When a-Ge8Sb29Se53Te10 is calculated with r2SCAN+rVV10 (remark: a learned potential made the glass; its conductivities tend to be high), the Cahill-Pohl minimum thermal conductivity at 300 K is 0.25 W/(m K), the Cahill-Pohl minimum thermal conductivity at high temperature is 0.26 W/(m K), the longitudinal speed of sound is 2.21 km/s and the transverse speed of sound is 1.20 km/s. When a-Al0.7Si0.25Zr0.05O1.65 is calculated with r2SCAN+rVV10 (remark: a learned potential made the glass), the Cahill-Pohl minimum thermal conductivity at 300 K is 1.3 W/(m K), the Cahill-Pohl minimum thermal conductivity at high temperature is 1.7 W/(m K), the longitudinal speed of sound is 7.31 km/s and the transverse speed of sound is 4.05 km/s. When a-As30Ge35S35 is calculated with r2SCAN+rVV10 (remark: a learned potential made the glass; its conductivities tend to be high), the Cahill-Pohl minimum thermal conductivity at 300 K is 0.44 W/(m K), the Cahill-Pohl minimum thermal conductivity at high temperature is 0.45 W/(m K), the longitudinal speed of sound is 3.26 km/s and the transverse speed of sound is 1.81 km/s. When a-Zn0.54Ga0.46O1.23 is calculated with r2SCAN+rVV10 (remark: a learned potential made the glass), the Cahill-Pohl minimum thermal conductivity at 300 K is 0.97 W/(m K), the Cahill-Pohl minimum thermal conductivity at high temperature is 1.1 W/(m K), the longitudinal speed of sound is 5.14 km/s and the transverse speed of sound is 2.64 km/s. We ran r2SCAN+rVV10 on a-Ge11S33Sb31Se25 (remark: a learned potential made the glass; its conductivities tend to be high) and found that its Cahill-Pohl minimum thermal conductivity at 300 K is 0.29 W/(m K), its Cahill-Pohl minimum thermal conductivity at high temperature is 0.29 W/(m K), its longitudinal speed of sound is 2.39 km/s and its transverse speed of sound is 1.28 km/s. We ran r2SCAN+rVV10 on a-Hf0.59Nb0.23Al0.18O2.025 (remark: a learned potential made the glass) and found that its Cahill-Pohl minimum thermal conductivity at 300 K is 1.0 W/(m K), its Cahill-Pohl minimum thermal conductivity at high temperature is 1.2 W/(m K), its longitudinal speed of sound is 5.33 km/s and its transverse speed of sound is 2.77 km/s. When amorphous Ge24Te44S32 is calculated with r2SCAN+rVV10 (remark: a learned potential made the glass; the alloy has partly unmixed; its conductivities tend to be high), the Cahill-Pohl minimum thermal conductivity at 300 K is 0.27 W/(m K), the Cahill-Pohl minimum thermal conductivity at high temperature is 0.28 W/(m K), the longitudinal speed of sound is 2.36 km/s and the transverse speed of sound is 1.31 km/s. When a-Mg0.5Si0.5O1.5 is calculated with r2SCAN+rVV10 (remark: a learned potential made the glass), the Cahill-Pohl minimum thermal conductivity at 300 K is 1.2 W/(m K), the Cahill-Pohl minimum thermal conductivity at high temperature is 1.4 W/(m K), the longitudinal speed of sound is 6.47 km/s and the transverse speed of sound is 3.59 km/s. We ran r2SCAN+rVV10 on a-Ge36Sn5Te59 (remark: a learned potential made the glass; its conductivities tend to be high) and found that its Cahill-Pohl minimum thermal conductivity at 300 K is 0.27 W/(m K), its Cahill-Pohl minimum thermal conductivity at high temperature is 0.28 W/(m K), its longitudinal speed of sound is 2.42 km/s and its transverse speed of sound is 1.32 km/s. We ran r2SCAN+rVV10 on a-Si13.4B13.1Y10.8O62.7 (remark: a learned potential made the glass) and found that its Cahill-Pohl minimum thermal conductivity at 300 K is 1.0 W/(m K), its Cahill-Pohl minimum thermal conductivity at high temperature is 1.1 W/(m K), its longitudinal speed of sound is 5.26 km/s and its transverse speed of sound is 2.94 km/s. When a-Si0.7Ca0.24Ba0.06OxNy (N/(N+O) = 0.68) is calculated with r2SCAN+rVV10 (remark: a learned potential made the glass), the Cahill-Pohl minimum thermal conductivity at 300 K is 1.2 W/(m K), the Cahill-Pohl minimum thermal conductivity at high temperature is 1.5 W/(m K), the longitudinal speed of sound is 7.22 km/s and the transverse speed of sound is 4.00 km/s. When amorphous As44Sb17Si9Se30 is calculated with r2SCAN+rVV10 (remark: a learned potential made the glass; its conductivities tend to be high), the Cahill-Pohl minimum thermal conductivity at 300 K is 0.33 W/(m K), the Cahill-Pohl minimum thermal conductivity at high temperature is 0.33 W/(m K), the longitudinal speed of sound is 2.64 km/s and the transverse speed of sound is 1.43 km/s. When a-In0.72Mg0.28O1.36 is calculated with r2SCAN+rVV10 (remark: a learned potential made the glass), the Cahill-Pohl minimum thermal conductivity at 300 K is 0.94 W/(m K), the Cahill-Pohl minimum thermal conductivity at high temperature is 1.1 W/(m K), the longitudinal speed of sound is 5.23 km/s and the transverse speed of sound is 2.64 km/s. When a-Hf0.65Nb0.35O2.175 is calculated with r2SCAN+rVV10 (remark: a learned potential made the glass), the Cahill-Pohl minimum thermal conductivity at 300 K is 0.93 W/(m K), the Cahill-Pohl minimum thermal conductivity at high temperature is 1.0 W/(m K), the longitudinal speed of sound is 4.90 km/s and the transverse speed of sound is 2.55 km/s. When a-Ge30P10Se42Te18 is calculated with r2SCAN+rVV10 (remark: a learned potential made the glass; its conductivities tend to be high), the Cahill-Pohl minimum thermal conductivity at 300 K is 0.31 W/(m K), the Cahill-Pohl minimum thermal conductivity at high temperature is 0.31 W/(m K), the longitudinal speed of sound is 2.55 km/s and the transverse speed of sound is 1.42 km/s. We ran r2SCAN+rVV10 on a-Ge20S9Se71 (remark: a learned potential made the glass; its conductivities tend to be high) and found that its Cahill-Pohl minimum thermal conductivity at 300 K is 0.24 W/(m K), its Cahill-Pohl minimum thermal conductivity at high temperature is 0.24 W/(m K), its longitudinal speed of sound is 2.06 km/s and its transverse speed of sound is 1.10 km/s.